DFT results

* Zr6Fe2Pt [Immm]: DFT-r2SCAN conventional cell volume 697.3 Å³, number of atoms in the cell 36
* HfZnSi2 [Pmma]: DFT-r2SCAN volume of the unit cell 1254 Å³, number of formula units Z 20
* ordered InP0.875As0.125 [Cm]: MACE-MPA-0+D3(BJ) (machine-learned potential) unit-cell volume 840.0 Å³, number of atoms in the cell 32, volume per atom 26.25 Å³
* Na3Ca3AlAs4 [P63mc]: r²SCAN+rVV10 unit cell volume 543.0 Å³, number of formula units Z 2, volume per atom 24.68 Å³
* ordered Ga0.75Al0.25P [Pmm2]: GFN1-xTB (tight binding) cell volume V 177.7 Å³, number of atoms in the cell 8
* ordered Sn0.5Ge0.5C2 [P3m1]: DFT-PBEsol unit cell volume (12 atoms) 130.1 Å³
* 2H-GaSb: revPBE volume of the unit cell 125.4 Å³, number of atoms in the cell 4
* In [I41/amd]: PET-OMat-S (machine-learned potential) unit cell volume (4 atoms) 114.3 Å³, volume per atom 28.59 Å³
* Zr2Fe3W [R-3m]: r²SCAN+rVV10 conventional cell volume (hexagonal axes, Z = 3) 281.5 Å³
* RuW2Te4 [P-1]: r²SCAN+rVV10 unit cell volume (14 atoms) 352.9 Å³
* ScCo4Au [F-43m]: DFT-PBEsol unit cell volume 310.0 Å³, number of atoms in the cell 24
* Ir2ZnB2 [I4/mmm]: DFT-PBEsol unit cell volume (10 atoms) 110.1 Å³
* elpasolite Cs2AgSbCl6: r²SCAN0 unit cell volume (40 atoms) 1225 Å³, volume per atom 30.62 Å³
* rock-salt YSb: MS2 cell volume (Z = 4) 235.4 Å³, volume per atom 29.42 Å³
* Li5AgCu4 [Cmmm]: DFT (LDA) unit cell volume 251.8 Å³, number of atoms in the cell 20, volume per atom 12.59 Å³
* Sc3Au2Cu [P-3m1]: HISS cell volume V 226.3 Å³, number of atoms in the cell 12, volume per atom 18.86 Å³